chalcopyrite AgAlS2 (space group I-42d), at 300 K | r²SCAN | cubic forces at classical thermal displacements percent of harmonic 21 | four phonon percent of heat carrying phonons scattering 31 | tunnelling percent of conductivity 14